formula; space group; case; method; calculated band gap [eV]
Ba3ThSe7; Imm2; on the r2SCAN+rVV10 structure; HISS; 2.11